First-principles data

Within GGA-PBEsol, dititanium carbide [No. 164] is found to have a unit cell volume (Z = 1) of 38.84 Å³.